formula & space group & functional & 365 nm extinction ratio as a wire-grid polarizer [dB] & transmission of the wire grid at 365 nm [%] \\
\hline
orthorhombic platinum zinc germanide (PtZnGe) & Pnma & Meep, on r²SCAN & 32.9 & 65 \\
perovskite O$_{3}$TiY & Pnma & Meep, on r²SCAN with the gap of HSE06 & 4.4 & 42 \\
cubic OSTi & P2$_{1}$3 & Meep, on r²SCAN+U with the gap of HSE06 & 21.1 & 64 \\
rhombohedral intermetallic Hf$_{2}$NiAl$_{3}$ & R-3m & Meep, on r²SCAN & 28.7 & 65 \\